Computed values

Cu2SnTe3(010) on a NbSb2(20-1) substrate, coincidence cell 4 by r2SCAN+rVV10 => W_sep 0.601 J/m^2, shortest interatomic distance across the interface 2.57 Å, work function difference (Cu2SnTe3 minus NbSb2) -0.319 eV
In(101) on a ThRh3(111) substrate by r2SCAN+rVV10 => W_sep 2.87 J/m^2, shortest interatomic distance across the interface 2.70 Å, work function difference (In minus ThRh3) 0.0401 eV